First-principles data

Al3Co2La3 (C2/m, #12) by r2SCAN -> energy above the ground-state hull 60 meV per atom, atomization energy per atom 4.34 eV atom⁻¹, electronic density of states at the Fermi level N(EF) 0.49 per eV per atom, unrenormalised electronic heat capacity coefficient 9.12 mJ/(mol K²), ρ_calc 5.74 g/cm3
W2Ta3Ni (P4/mmm) by PBEsol+DMFT -> γ 12.900 mJ/(mol K²)